First-principles data

1. Li2IrSn2 [I4_1/amd, #141]: r2SCAN magnetic moment per formula unit 0.00 μB
2. maricite-type sodium cobalt phosphate: r2SCAN+rVV10 total magnetic moment 0.00 μB/formula unit
3. Co3Ni4Rh [C2/m, #12]: r2SCAN magnetic moment 9.47 μB per formula unit
4. CaAl6 [Cmmm, #65]: r2SCAN magnetic moment per formula unit 0.00 μB
5. Mn5GeB2 [I4/mcm, #140]: r2SCAN total magnetic moment per formula unit 10.61 μB
6. Mn2PCl [P3m1, #156]: r2SCAN total spin moment per formula unit 0.1 μB
7. Cd2PI [I-42d, #122]: r2SCAN magnetic moment 0.00 μB/formula unit
8. CaSc2Rh3 [P4/mmm]: r2SCAN net magnetic moment 0.00 μB per formula unit